First-principles data

Compound; Symmetry; System; Theory; Remark; Result
HfMgO3; R-3; (10-14) facet, terminated by half a layer of O, with 2 O and MgHf beneath, from the bulk band edges; r2SCAN; -; E_vac − E_VBM 7.62 eV
TiGeSi; Cmcm; -; r2SCAN; -; "interband imaginary permittivity ε″ at 0.5 eV 39; interband imaginary permittivity ε″ at 0.75 eV 27; interband imaginary permittivity ε″ at 1 eV 25; interband imaginary permittivity ε″ at 1.25 eV 24; interband imaginary permittivity ε″ at 1.5 eV 24; interband imaginary permittivity ε″ at 2 eV 24"
Cd3Te2S; Cc; -; HSE06; -; volume 31.7 Å³ per atom
Sc5SiSe4; I4/m; -; Meep, on r²SCAN; -; "ER of the wire-grid polarizer (WGP) at 365 nm 16.9 dB; TM transmittance of the wire-grid polarizer at 365 nm 67 %"
Ir2NiFe; I-4m2; -; r2SCAN; -; "DOS at EF with SOC 0.74 per eV per atom; spin-orbit-corrected cohesive energy E_coh 5.56 eV per atom"
Be4KAs3; P4/mmm; V_As[0] center (8-fold site), 32-atom supercell; r2SCAN; -; largest local spin magnetic moment μ_spin 0.041 μ_B
delafossite ScCuO2; R-3m; Zr_Sc center, growth conditions giving the lowest defect formation energy; r²SCAN with HSE06 band edges; further charges may be stable; E_form (EF at midgap) 1.47 eV
AuBa7Sb2O2; I4/mmm; -; r²SCAN+rVV10; -; DOS at EF with SOC 0.10 per eV per atom
K3AuO2; Ibam; on the lattice of K3AgO2; HSE06; -; lowest optical phonon frequency at Γ (imaginary shown as negative) 40.75 cm-1
a-Hf–O (33.3 at.% Hf and 66.7 at.% O); -; Lu_Hf center, average over sites; r2SCAN; "the same calculation in HSE06 failed its lab check; a learned potential made the glass"; trap level Et − Ev (0/−) 0.31 eV
Ga3AlN3As; Pm; -; WC; doubtful: it includes the strain energy of another functional's geometry; E_f -0.58 eV per atom
Al9Pt2Y3; Immm; -; r2SCAN; -; "DOS at EF with SOC 0.34 per eV per atom; spin-orbit-corrected cohesive energy E_coh 4.68 eV per atom"
Pd4Sr2Sb3; Cmce; -; r2SCAN; -; N(EF) 0.34 per eV per atom
Ir9Y2B6; P6/mmm; -; r2SCAN; -; N(EF) 0.21 per eV per atom
Ca3YRhO6; R-3c; at 300 K; r2SCAN; -; "median mean free path of heat-carrying phonons 12 nm; median heat-carrier speed 3.3 km/s; median lifetime of heat-carrying phonons 3.4 ps"
CrSiTeO7; P21/c; -; r²SCAN+rVV10; the magnetic order is undecided; net spin moment 0.20 Bohr magnetons per atom